Computed values

- Rh2CdSe4 (C2/m): DFT-r2SCAN mean distance between the cadmium site and the 8 closest atoms 2.906 Å